Al$_{16}$Co$_{7}$Zr$_{6}$ (Fm$\bar{3}$m, no. 225) / r2SCAN / C$_{p}$(300 K): 655 J/(mol K) / mass-specific heat capacity at room temperature: 0.472 J/g·K / electronic heat capacity: 12 J/(mol K)
anti-rutile dititanium nitride (Ti2N) / r2SCAN / C$_{p}$(300 K): 59.4 J/(mol K) / mass-specific heat capacity at room temperature: 0.540 J/g·K / electronic heat capacity: 0.9 J/(mol K)
L12 CuNi$_{3}$ / r2SCAN / C$_{p}$(300 K): 96.8 J/(mol K) / mass-specific heat capacity at room temperature: 0.404 J/g·K / electronic heat capacity: 2.8 J/(mol K)
Nb5Ge3 (I4/mcm) / r2SCAN / C$_{p}$(300 K): 191.2 J/(mol K) / mass-specific heat capacity at room temperature: 0.280 J/g·K / electronic heat capacity: 2.4 J/(mol K)
niobium gallium carbide MAX phase (Nb2GaC) (P6$_{3}$/mmc, no. 194) / r2SCAN / C$_{p}$(300 K): 84.8 J/(mol K) / mass-specific heat capacity at room temperature: 0.317 J/g·K / electronic heat capacity: 1.2 J/(mol K)
Nb$_{3}$B$_{4}$ (Immm, no. 71) / r2SCAN / C$_{p}$(300 K): 124.6 J/(mol K) / mass-specific heat capacity at room temperature: 0.387 J/g·K / electronic heat capacity: 1.4 J/(mol K)
Y5Si3 (P63/mcm) / r2SCAN / C$_{p}$(300 K): 192.8 J/(mol K) / mass-specific heat capacity at room temperature: 0.365 J/g·K / electronic heat capacity: 3.2 J/(mol K) [measured: heat capacity = 187.1 J/(mol K) (293.8 K)]
NbTi$_{3}$N$_{4}$ (Pm$\bar{3}$m, no. 221) / r2SCAN / C$_{p}$(300 K): 157.6 J/(mol K) / mass-specific heat capacity at room temperature: 0.538 J/g·K / electronic heat capacity: 2.4 J/(mol K)
Nb$_{3}$CaO$_{6}$ (Immm, no. 71) / r2SCAN / C$_{p}$(300 K): 198 J/(mol K) / mass-specific heat capacity at room temperature: 0.478 J/g·K / electronic heat capacity: 1 J/(mol K)
Co2FeSi (Fm-3m) / r2SCAN / C$_{p}$(300 K): 89.2 J/(mol K) / mass-specific heat capacity at room temperature: 0.443 J/g·K / electronic heat capacity: 0.4 J/(mol K)
L12 FePt3 (Pm-3m) / r2SCAN / C$_{p}$(300 K): 100.4 J/(mol K) / mass-specific heat capacity at room temperature: 0.156 J/g·K / electronic heat capacity: 2.0 J/(mol K)
ZnNi$_{4}$Zr (F$\bar{4}$3m, no. 216) / r2SCAN / C$_{p}$(300 K): 144.0 J/(mol K) / mass-specific heat capacity at room temperature: 0.368 J/g·K / electronic heat capacity: 2.4 J/(mol K)